First-principles data

Task: estimate the SevenNet-l3i5 (machine-learned potential) result for L12 Pd3Pt.
Answer: energy of mixing from Pd and Pt in the Fm-3m structure -27.48 meV/atom